According to r2SCAN meta-GGA, PtSnO4 in No. 43 has a mean distance from Sn to its 6 nearest neighbours of 2.049 Å.